Calculated properties

Calculations on Co2AuCuN in #123 with r2SCAN (remark: not the ground state) yield a unit-cell volume (5 atoms) of 57.92 Å³.